DFT results

With optPBE-vdW, we obtain for AlVGe [P4/nmm] a unit cell volume of 94.70 Å³ and a number of atoms in the cell of 6.